First-principles data

crystal, symmetry, case, method, result
intermetallic ScZrGa, I4mm, -, r2SCAN meta-GGA, CIE L* 79; CIE a* -2; colour coordinate b* 5; C*ab 6
La4Pd12P, I4mm, -, r2SCAN meta-GGA, electric field gradient Vzz at La -2.15 ×10²¹ V/m²; EFG asymmetry (La) 0.01; La quadrupolar coupling magnitude 10.7 MHz; highest pure quadrupole resonance frequency of lanthanum 2.29 MHz
ordered Cd0.2Zn0.8Se, R3m, "native selenium interstitial, at the allowed chemical potentials that minimize its formation energy", r2SCAN with HSE06 band edges, ΔEf(q = +2) with the Fermi energy at the VBM 1.85 eV; ΔEf(q = +1) with the Fermi energy at the VBM 1.75 eV; ΔEf(q = 0) with the Fermi energy at the VBM 2.12 eV; ΔEf(q = -1) with the Fermi energy at the VBM 4.21 eV; ΔEf(q = -2) with the Fermi energy at the VBM 6.33 eV
Sr8In3, P-1, -, r2SCAN meta-GGA, volume per atom 41 Å³ per atom